DFT results

r²SCAN predicts that LaY2Al3 intermetallic (space group P4/mmm) has an average La Bader charge of 1.06 e, an average Y Bader charge of 1.36 e and an average Al Bader charge of -1.26 e.
r²SCAN gives Li5NbO5 (lithium niobium oxide) (space group C2/c) an average Li Bader charge of 0.89 e, an average Nb Bader charge of 2.72 e and an average O Bader charge of -1.44 e.
r²SCAN gives WFeRh2 intermetallic (space group I4/mmm) an average W Bader charge of 0.88 e, an average Fe Bader charge of 0.42 e and an average Rh Bader charge of -0.65 e.
r²SCAN predicts that YSc2Zr2 intermetallic (space group P4/mbm) has an average Y Bader charge of 1.18 e, an average Sc Bader charge of 0.94 e and an average Zr Bader charge of -1.53 e.